First-principles data

Mn3PtS8 in R-3m by r2SCAN+rVV10 -> mean Mn Bader volume 8.9 Å3, mean Pt Bader volume 15.3 Å3, mean S Bader volume 23.1 Å3
BaBiCuS3 in Cmcm by B1WC -> calculated Eg^dir 2.554 eV